Simulation summary

CuCs2SbF6 (P4/mmm) by AM05 => conventional cell volume (Z = 1) 199.0 Å³
1T-HfSe2 (P-3m1) by rev-vdW-DF2 => volume of the unit cell 75.74 Å³, number of atoms in the cell 3
Cu4Mg8Y (I4/mmm) by r2SCAN => cell volume V (26 atoms) 477.6 Å³
AuB (P-3m1) by PET-OMAD-S (machine-learned potential) => unit cell volume (Z = 2) 48.90 Å³
AlB2-type ZrB2 (P6/mmm) by WC => unit cell volume (3 atoms) 30.39 Å³, volume per atom 10.13 Å³
RbCu4Te3 (P4/mmm) by PBEsol => unit-cell volume 184.0 Å³, number of atoms in the cell 8
Ta2NiOs (P4/nmm) by PBE => unit cell volume (8 atoms) 122.7 Å³
GaB3N4 (Pm) by PBEsol => conventional cell volume (8 atoms) 61.92 Å³, volume per atom 7.739 Å³
TaIrTe4 (C2/m) by HSE06+D3 => unit cell volume 585.4 Å³, number of atoms in the cell 24
Ni3Sn2In (Cmcm) by SevenNet-l3i5 (machine-learned potential) => unit cell volume (24 atoms) 421.1 Å³, volume per atom 17.55 Å³
Ag4Al5 (P-1) by PBEsol => unit cell volume (Z = 1) 145.7 Å³
ordered SrZr0.5Ti0.5O3 (Pmm2) by MACE-MPA-0 (machine-learned potential) => unit cell volume (10 atoms) 138.0 Å³, volume per atom 13.80 Å³
InTa (P4/nmm) by r2SCAN => unit cell volume 81.76 Å³, number of formula units Z 2, volume per atom 20.44 Å³
Al6Co2CuIr3 (P-3m1) by PBE => unit cell volume (Z = 1) 157.0 Å³
FeNi7 (Fm-3m) by r2SCAN => unit cell volume 342.0 Å³, number of atoms in the cell 32, volume per atom 10.69 Å³
rock-salt BaS by r2SCAN => cell volume (Z = 4) 265.3 Å³
GeO (Pca21) by rev-vdW-DF2 => volume of the conventional unit cell (8 atoms) 131.1 Å³, volume per atom 16.39 Å³
CaC2-type SrC2 by r2SCAN => conventional cell volume (6 atoms) 114.5 Å³
AuRbSe2 (P4/mbm) by LDA => cell volume V 219.2 Å³, number of formula units Z 2
CoZnTi4N2 (Amm2) by HSE06 => cell volume 189.6 Å³, number of formula units Z 2
Cd2PI (Pna21) by r2SCAN+rVV10 => unit cell volume (16 atoms) 505.3 Å³
MoWS3Se (P3m1) by GFN1-xTB (tight binding) (remark: doubtful: it relaxed to a cell whose proportions differ from the given one's by over 8%) => volume of the conventional unit cell 106.3 Å³, number of formula units Z 1
Cr5O8 (C2) by r2SCAN+U => unit-cell volume (Z = 4) 510.1 Å³
CuMoO4 (C2/c) by PET-OMat-S (machine-learned potential) => unit cell volume 294.7 Å³, number of atoms in the cell 24